With LDA, we obtain for LaRhGa4SiGe (P4mm, tetragonal) a unit cell volume (8 atoms) of 143.4 Å³. With rVV10, we obtain for Cr3Si (Pm-3n, cubic) a unit cell volume of 92.88 Å³ and a number of formula units Z of 2. Calculations on FeCoCuPb (F-43m, cubic) with PBE yield a unit cell volume (Z = 4) of 236.2 Å³ and a volume per atom of 14.76 Å³. Calculations on Ta3Ag (Pm-3n, cubic) with EAM (force field) yield a unit cell volume of 149.4 Å³, a number of formula units Z of 2 and a volume per atom of 18.67 Å³. Calculations on Be2(CO3)F2 (P321, trigonal) with r²SCAN+rVV10 yield a unit cell volume of 73.36 Å³ and a number of formula units Z of 1. Calculations on SrIn2As2 (P63/mmc) with r²SCAN+rVV10, at 300 K with vibrations yield a unit cell volume of 283.7 Å³ and a number of formula units Z of 2. Calculations on ordered Si0.75Ge0.25O2 (P1, triclinic) with MACE-MPA-0 (machine-learned potential) yield a unit cell volume (12 atoms) of 217.4 Å³. Calculations on orthorhombic CrB with rSCAN yield a unit cell volume of 65.71 Å³ and a number of atoms in the cell of 8.